Calculated properties

The (11-20) surface of Fe3AlC in R-3m was studied in r2SCAN, where its surface energy γ equals 2.28 J/m2.
Within r2SCAN, Mg2Pd2Al in C2/c is found to have a resistivity–mean free path product along the worst axis of 26.4 ×10⁻¹⁶ Ω m².
Fr2LiBiI6 in Fm-3m was studied in r²SCAN with spin–orbit coupling, where its valence-band spin splitting Δv equals 0.00 meV, its valence-band linear Rashba/Dresselhaus spin-splitting coefficient equals 0.00 eV Å, its conduction-band spin splitting Δc equals 0.00 meV and its linear spin-splitting coefficient of the conduction band equals 0.00 eV Å.
Within r2SCAN, a neutral vacancy on the Mg sublattice (V_{Mg}) in ordered Mg0.25Zn0.75S in P-43m (Mg-rich conditions) is found to have a net moment change of 0.0 μ_B.